## NaCrF6 (Fm-3m), Ca incorporated on the Na sublattice (Ca_Na), site fraction 1/4
DFT (r2SCAN) results
lattice constant a: 8.099 Å
average bond length at the dopant site (6 nearest neighbors): 2.230 Å
atomic volume change ΔΩ/Ω0: 1.349 %

## HfW2C3 (P-3m1), lattice fixed to that of HfNb2C3
vdW-DF2 results
DOS near EF (about ±0.2 eV): 0.502 states/eV per atom

## Cs4Au2BiSb (Amm2), calculated at 300 K
r2SCAN+rVV10 results
50% thermal conductivity accumulation frequency: 17 cm⁻¹
90% thermal conductivity accumulation frequency: 59 cm⁻¹

## ZnNi4O5 (C2/m), at 600 K
r2SCAN+U results
third- to second-order force ratio F3/F2 in percent at classical thermal displacements: 24
Γ_4ph as a percentage of Γ_total for heat-carrying phonons: 15
percentage contribution of tunneling to thermal conductivity: 9

## Sr2CP2BrI (Cm)
DFT-PBEsol results
bulk modulus B0: 25 GPa

## alpha-Cs3Sb2Cl9 (P-3m1)
r2SCAN+rVV10 and r2SCAN results
electron Fröhlich parameter αe: 3.99
electron polaron binding energy Ep: 99 meV
polaron-renormalized electron effective mass: 2.0 m_e
valence-band Fröhlich constant: 4.71
binding energy of the hole polaron: 119 meV
mean polar LO phonon energy: 24 meV

## HfTi2S6 (P-31m)
r2SCAN+rVV10 results
average electron effective mass: 0.74 m_e

## AgCrF4 (P21/c)
r2SCAN+U results
hole mass along an axis tilted 10° from [101]: 2.0 m_e
hole effective mass along b: 4.4 m_e
hole mass along an axis tilted 17° from [10−1]: 6.7 m_e